Compound; Symmetry; Case; Theory; Remark; Binding energy of an extra bromine atom to the host lattice [eV]
Pr4Sn15Sr; P4/mmm; interstitial bromine atom (Br(i)); DFT-r2SCAN; with one Sn atom pushed out of its site, with the framework broken; 0.79